First-principles data

Formula	Space group	Theory	Result	observed
KAgS	Pnma	r2SCAN+rVV10	shear elastic modulus 6 GPa; E 17 GPa	-
Mo1 P2 Ti2	P4/mbm, #127	r²SCAN	shear elastic modulus 107 GPa; E 268 GPa; Poisson coefficient 0.25; density ρ 5.97 g/cm3; hydrostatic bulk modulus 180 GPa; Ranganathan–Ostoja-Starzewski anisotropy index 0.09	-
La3 N1 Zn1	Pnma, #62	r2SCAN+rVV10	shear elastic modulus 27.9 GPa; E 73.4 GPa; Poisson coefficient 0.32; density ρ 6.46 g/cm3; hydrostatic bulk modulus 66.1 GPa; Ranganathan–Ostoja-Starzewski anisotropy index 0.13	-
ordered AgIn0.5Ga0.5Te2	I-42m, #121	r2SCAN+rVV10	shear elastic modulus 14.8 GPa; E 40.2 GPa; Poisson coefficient 0.36; density ρ 5.96 g/cm3; hydrostatic bulk modulus 47.2 GPa; Ranganathan–Ostoja-Starzewski anisotropy index 0.86	-
Ca1 O6 Rh1 Y2	P2_1/c, #14	r²SCAN	shear elastic modulus 60.8 GPa; E 161 GPa; Poisson coefficient 0.32; density ρ 5.52 g/cm3; hydrostatic bulk modulus 148 GPa	-
Bi1 Rh8 Y3	R3m, #160	r²SCAN	shear elastic modulus 54.2 GPa; E 146 GPa; Poisson coefficient 0.35; density ρ 10.2 g/cm3; hydrostatic bulk modulus 163 GPa; Ranganathan–Ostoja-Starzewski anisotropy index 0.11	-
Al1 Cu1 Hf1 Ni1	P-3m1, #164	r²SCAN	shear elastic modulus 84.0 GPa; E 214 GPa; Poisson coefficient 0.27; density ρ 9.32 g/cm3; hydrostatic bulk modulus 156 GPa; Ranganathan–Ostoja-Starzewski anisotropy index 0.12	-
Ba2 Ir1 O6 Y1	Fm-3m, #225	r²SCAN	shear elastic modulus 77.4 GPa; E 199 GPa; Poisson coefficient 0.28; density ρ 7.42 g/cm3; hydrostatic bulk modulus 153 GPa; Ranganathan–Ostoja-Starzewski anisotropy index 0.41	-
In3 Zn3 Zr2	Pmmm, #47	r²SCAN	shear elastic modulus 62.8 GPa; E 155 GPa; Poisson coefficient 0.24; density ρ 7.87 g/cm3; hydrostatic bulk modulus 98.2 GPa; Ranganathan–Ostoja-Starzewski anisotropy index 0.03	-
Mg1 O8 Sc2 V2	C2, #5	r2SCAN+U	shear elastic modulus 54.3 GPa; E 141 GPa; Poisson coefficient 0.30; density ρ 3.48 g/cm3; hydrostatic bulk modulus 108 GPa; Ranganathan–Ostoja-Starzewski anisotropy index 0.89	-
Ge1 Zr2	I4/mcm, #140	GGA-PBEsol	shear elastic modulus 88 GPa; E 216 GPa	-
CaYIr4	F-43m	r²SCAN	shear elastic modulus 76.6 GPa; E 204 GPa; Poisson coefficient 0.33; density ρ 14 g/cm3; hydrostatic bulk modulus 199 GPa; Ranganathan–Ostoja-Starzewski anisotropy index 0.18	-
Ga3 La2 Mg1 Rh4	P-4m2, #115	r²SCAN	shear elastic modulus 28.2 GPa; E 78.2 GPa; Poisson coefficient 0.39; density ρ 8.02 g/cm3; hydrostatic bulk modulus 115 GPa; Ranganathan–Ostoja-Starzewski anisotropy index 0.46	-
Hf3 Sc2 Zr2	C2/m, #12	r²SCAN	shear elastic modulus 51.9 GPa; E 130 GPa; Poisson coefficient 0.25; density ρ 8.34 g/cm3; hydrostatic bulk modulus 87.6 GPa; Ranganathan–Ostoja-Starzewski anisotropy index 0.16	-
Co3 Ga3 O8	P4_332, #212	r²SCAN	shear elastic modulus 82 GPa; E 218 GPa	-
ScHfSnC	P-6m2	r²SCAN	shear elastic modulus 84.9 GPa; E 207 GPa; Poisson coefficient 0.22; density ρ 8.30 g/cm3; hydrostatic bulk modulus 122 GPa; Ranganathan–Ostoja-Starzewski anisotropy index 0.05	-
Y3Sc5S8	R-3m	r²SCAN	shear elastic modulus 53.0 GPa; E 136 GPa; Poisson coefficient 0.28; density ρ 4.09 g/cm3; hydrostatic bulk modulus 103 GPa; Ranganathan–Ostoja-Starzewski anisotropy index 2.0	-
Ga4 La1 Ni2 Ru1	R-3m, #166	r²SCAN	shear elastic modulus 59.6 GPa; E 152 GPa; Poisson coefficient 0.28; density ρ 7.97 g/cm3; hydrostatic bulk modulus 111 GPa; Ranganathan–Ostoja-Starzewski anisotropy index 1.1	-
WTe2	R3m	r2SCAN+rVV10	shear elastic modulus 28.7 GPa; E 69.4 GPa; Poisson coefficient 0.21; density ρ 9.38 g/cm3; hydrostatic bulk modulus 32.0 GPa; Ranganathan–Ostoja-Starzewski anisotropy index 3.0	WTe2 (Pmn21): Young's modulus 149.1 GPa (monolayer), density 9.43 g/cm³
Zn(NH3)CO3	Pna2_1, #33	r2SCAN+rVV10	shear elastic modulus 10.2 GPa; E 27.1 GPa; Poisson coefficient 0.32; density ρ 2.59 g/cm3; hydrostatic bulk modulus 22.8 GPa; Ranganathan–Ostoja-Starzewski anisotropy index 1.7	-
CuHg2GaS4	I-4	r²SCAN	shear elastic modulus 24 GPa; E 65 GPa	-
AuCu3-type YbTl3	-	r²SCAN	shear elastic modulus 15.9 GPa; E 42.1 GPa; Poisson coefficient 0.33; density ρ 12.1 g/cm3; hydrostatic bulk modulus 40.5 GPa; Ranganathan–Ostoja-Starzewski anisotropy index 0.55	-
Cu1 Nb6 Pt1	Pm-3, #200	r²SCAN	shear elastic modulus 82.9 GPa; E 218 GPa; Poisson coefficient 0.32; density ρ 9.98 g/cm3; hydrostatic bulk modulus 197 GPa; Ranganathan–Ostoja-Starzewski anisotropy index 0.73	-
C5H4LiNO3S	P-1, #2	r2SCAN+rVV10	shear elastic modulus 7.8 GPa; E 20.8 GPa; Poisson coefficient 0.33; density ρ 1.74 g/cm3; hydrostatic bulk modulus 18.8 GPa; Ranganathan–Ostoja-Starzewski anisotropy index 2.3	-
skutterudite Rh2Ge3Se3	-	r²SCAN	shear elastic modulus 68 GPa; E 169 GPa	-
SrMg2Sn4	C2/c	r²SCAN	shear elastic modulus 11.5 GPa; E 31.6 GPa; Poisson coefficient 0.37; density ρ 5.28 g/cm3; hydrostatic bulk modulus 41.7 GPa	-
B1 Fe1 Ta1	P-62m, #189	r²SCAN	shear elastic modulus 186 GPa; E 452 GPa	-
Ge1 Ni6 Zn1	P-6m2, #187	r²SCAN	shear elastic modulus 78.5 GPa; E 208 GPa; Poisson coefficient 0.33; density ρ 9.22 g/cm3; hydrostatic bulk modulus 201 GPa; Ranganathan–Ostoja-Starzewski anisotropy index 0.27	-
Al2 O1 Sc4	I4/mmm, #139	r²SCAN	shear elastic modulus 38 GPa; E 99 GPa	-
NbV2Mo2	R-3m	r²SCAN	shear elastic modulus 74.9 GPa; E 202 GPa; Poisson coefficient 0.35; density ρ 8.50 g/cm3; hydrostatic bulk modulus 217 GPa; Ranganathan–Ostoja-Starzewski anisotropy index 0.78	-
Al23 Gd1 O48 Si5 Ti1	Pm, #6	r²SCAN	shear elastic modulus 109 GPa; E 275 GPa	-
CsCl-type LaIn	-	r²SCAN	shear elastic modulus 22.2 GPa; E 58.2 GPa	-